Task: estimate the AK13 result for BeCdSn<sub>2</sub>As<sub>4</sub> (space group #82).
Answer: hole mass (harmonic mean over directions) 0.165 m_e